Within PET-OMAD-S (machine-learned potential), CsCl-type TaMo is found to have a mean coefficient of linear thermal expansion at T = 300 K of 7.035 ×10⁻⁶ K⁻¹, an average Grüneisen parameter at 300 K of 1.881, a Cp (300 K) of 47.92 J/(mol K) and a S(298.15 K) of 67.38 J/(mol K).